DFT results

According to r2SCAN meta-GGA, PbSb2O6 [P-31m] has a total spin moment of 0.00 μB/formula unit. According to r2SCAN+rVV10, TaO2 [P21/c] has a net moment m per formula unit of 0.00 Bohr magnetons. At the r2SCAN+rVV10 level, Zr7N8 [P-1] shows a net moment of 0.00 μB/formula unit. At the r2SCAN+rVV10 level, PbBeO2 [C2221] shows a net moment of 0.00 μB/formula unit. According to r2SCAN meta-GGA, K3Ta2O7 [I4/mmm] (remark: the magnetic order is undecided) has a M_tot of 1.00 μB per formula unit. According to GGA-PBEsol, Cs2MnF2I4 [I4/mmm] (remark: another spin order may be lower) has a total magnetic moment per formula unit of 3.11 μB. According to r2SCAN+rVV10, Ba2BiI [C2/c] has a magnetic moment of 0.00 μB/formula unit. At the r2SCAN meta-GGA level, HgSbO3 [P-31m] shows a net magnetic moment of 0.00 μB/formula unit. According to r2SCAN+rVV10, CaRu2O6 [Imm2] has a net moment m per formula unit of 0.00 Bohr magnetons. According to r2SCAN meta-GGA, BaMg2NiGa [P4/mmm] has a magnetic moment of 0.89 μB per formula unit. According to GGA-PBEsol, CrS [P63/mmc] (remark: not the ground state) has a magnetic moment per formula unit of 2.37 μB. According to r2SCAN+rVV10, YGa3 [P63/mmc] has a magnetic moment of 0.00 μB/formula unit. According to GGA-PBE, Mn3Fe3GaAs [P-4m2] (remark: another spin order may be lower) has a net moment per formula unit of 11.90 μB. At the r2SCAN meta-GGA level, PbCu2O2 [C2/c] shows a net moment per formula unit of 0.00 μB. At the r2SCAN meta-GGA level, LaPd3Se4 [Pm-3n] shows a total spin moment of 0.00 μB/formula unit. According to HSE06 hybrid DFT, HfTa3SiB3O16 [P-4m2] has a total spin moment per formula unit of 0.00 μB. At the GGA-PBE level, Ca2Rh5B4 [Fmmm] shows a total magnetic moment of 0.00 μB per formula unit. According to GGA-PBEsol, Sr3ZrFe2O9 [P4/mmm] (remark: another spin order may be lower) has a magnetic moment of 6.54 μB per formula unit. According to r2SCAN meta-GGA, Ag2MnSnO4 [Pc] has a total magnetic moment per formula unit of 0.00 μB. At the WC level, CuO2 [Fd-3m] (remark: doubtful: the run may have ended in a false, metastable or unconverged electronic or spin state) shows a magnetic moment of 0.00 μB per formula unit. According to r2SCAN+U, ZnFeCrO4 [Imma] has a total magnetic moment per formula unit of 2.00 μB. According to GGA-PBE, GeAs2Te4 [R-3m] has a magnetic moment per formula unit of 0.00 μB. According to r2SCANh, Ti2ON2 [Iba2] has a magnetic moment per formula unit of 0.00 μB. At the HSE06+D3 level, (NF3)(CF4) [Cm] shows a total spin moment per formula unit of 0.00 μB.